DFT results

Compound  Symmetry  Theory  Surface G0W0 ionization potential [eV]  EA (G0W0, most stable surface) [eV]
Bi1 Ca1 Cl1 O2(1 0 0)  P21/m, #11  band alignment in G0W0 (on r2SCAN's bands)  7.76  2.43
Sn2 Te5(1 0 0)  C2/m, #12  band alignment in G0W0 (on r2SCAN's bands)  5.04  4.57